Crystal  Space group  Case  Functional  Result
CrMn2Ni  Fm-3m  -  MACE-MPA-0 (machine-learned potential)  frequency of the lowest Γ-point optical mode (negative values denote imaginary frequencies) 194.3 cm^-1
barium platinum gold germanide (BaPtAuGe2)  #119  -  HSE  frequency of the lowest Γ-point optical mode (negative values denote imaginary frequencies) -47.66 cm^-1
RhCuAl2 intermetallic  #225  -  PET-OMat-S (machine-learned potential)  frequency of the lowest Γ-point optical mode (negative values denote imaginary frequencies) 129.1 cm^-1
indium gallium aluminum arsenide (In2GaAl3As6)  #21  -  GGA-PBEsol  frequency of the lowest Γ-point optical mode (negative values denote imaginary frequencies) 56.03 cm^-1; mean phonon thermal conductivity κph at a temperature of 300 K 16.82 W/m·K; Tr(κL)/3 at 300 K with zero isotopic mass variance 16.88 W/m·K
ordered Cs0.5K0.5H  #160  -  vdW-DF  frequency of the lowest Γ-point optical mode (negative values denote imaginary frequencies) 50.18 cm^-1
InAl2N3  I-4m2  +1% biaxial strain in the (001) plane  GGA-PBEsol  frequency of the lowest Γ-point optical mode (negative values denote imaginary frequencies) 158.7 cm^-1; one-third of the trace of the high-frequency dielectric tensor 5.694; directionally averaged long-wavelength refractive index 2.386
Sc2Ru3In  Cmmm  -  HSE12s  frequency of the lowest Γ-point optical mode (negative values denote imaginary frequencies) 107.1 cm^-1
Pd5Pb  C2/m  -  HISS  frequency of the lowest Γ-point optical mode (negative values denote imaginary frequencies) 78.05 cm^-1
lithium barium tin oxide (Li2BaSnO4)  #121  -  MACE-MPA-0 (machine-learned potential)  frequency of the lowest Γ-point optical mode (negative values denote imaginary frequencies) 118.8 cm^-1
Mo3Pb  Pm-3n  -  PET-OMat-S (machine-learned potential)  frequency of the lowest Γ-point optical mode (negative values denote imaginary frequencies) 74.32 cm^-1
CsPdO6I  #149  -  r²SCAN  frequency of the lowest Γ-point optical mode (negative values denote imaginary frequencies) 52.29 cm^-1
ZrPd8 intermetallic  #139  -  GGA-PBEsol  frequency of the lowest Γ-point optical mode (negative values denote imaginary frequencies) 127.2 cm^-1